Calculated properties

Cd₅HgSe₄Te₂ in P3m1 was studied in r²SCAN+rVV10, where its unit cell volume equals 367.7 Å³ and its number of formula units Z equals 1.

W₃SnSe₃Te₅ in Pm was studied in r²SCAN+D3(BJ), where its unit cell volume (Z = 1) equals 299.9 Å³.